Simulation summary

Ni$_2$PrAs$_2$ in I4/mmm was studied in a learned potential, quasi-harmonic to first order, on a structure that the potential relaxed and DFT didn't, where its orientationally averaged coefficient of linear thermal expansion α at 300 K from a machine-learned interatomic potential equals 14.7 ppm/°C, its MLIP-predicted mean CLTE, 300 K to 1000 K equals 15.3 ppm/°C, its average Grüneisen parameter at 300 K from a machine-learning potential equals 2.22, its MLIP-predicted isochoric thermal pressure coefficient at 300 K equals 5.31 MPa/K, its α$_a$(300 K) from a machine-learned interatomic potential equals 16.4 ppm/°C and its α$_b$ (300 K, MLIP) equals 16.4 ppm/°C.

B2 CaCd in Pm-3m was studied in optB88-vdW, where its ΔH$_f$ equals -0.42 eV per atom.

Within r2SCAN, NaLaTc2O6 in Pmc21 is found to have a largest atom-resolved magnetic moment of 1.38 Bohr magnetons, a magnetization of 0.00 T and a magnetic energy difference ΔE = E$_{other}$ − E$_{FM}$ (lowest-energy other order) of -300 meV per magnetic atom.

Within r2SCAN+rVV10, MoTe$_2$ in P6$_3$/mmc is found to have an average volume per atom of 27.0 Å^3/atom.

Cr$_2$BaH$_4$O in I4mm was studied in r2SCAN, where its magnetic moment per atom equals 0.00 μ_B/atom.

CuK$_4$O$_4$ in I4/m was studied in r2SCAN+rVV10, where its density equals 3.04 g/cm3, its formation energy ΔE$_{cp}$ relative to the most competing phases equals 93 meV atom⁻¹ and its atomization energy per atom equals 3.31 eV per atom.

Zn$_4$Te$_3$O in P$\bar{4}$3m was studied in PBEsol, where its incompressibility equals 63 GPa.

WTaCN in P4/mmm was studied in PET-OMat-S (machine-learned potential), where its lowest Γ-point phonon frequency excluding acoustic modes (imaginary reported as negative) equals -150.8 cm⁻¹.

RuCuAg$_2$ in P3m1 was studied in PBEsol, where its DOS near E$_F$ (about ±0.2 eV) equals 0.811 states/eV per atom, its mean carrier speed at the Fermi energy equals 4.014 10⁵ m/s, its modulus of rigidity (Hill average) equals 55.31 GPa, its isotropic Young's modulus in the Voigt–Reuss–Hill (VRH) scheme equals 149.7 GPa, its C$_{11}$ equals 278.4 GPa and its C$_{12}$ equals 160.5 GPa.

V$_3$CoO$_7$ in R$\bar{3}$ was studied in r2SCAN, where its largest local spin magnetic moment μ$_{spin}$ equals 2.590 Bohr magnetons.

Within rigid-ion Morse (force field), inverse spinel SnMg$_2$O$_4$ in Imma (+4.5% shear strain between [010] and [001]) is found to have an E(ε) − E(0) of 6.610 meV atom⁻¹ and a shearing stress of 4.050 GPa.

The neutral tin vacancy (site 1 of 2) in Sn$_2$ZnMgO$_6$ in R3 (40-atom cell) was studied in PBEsol, where its total magnetization of the cell equals 4 Bohr magnetons and its largest local spin magnetic moment μ$_{spin}$ equals 0.471 Bohr magnetons.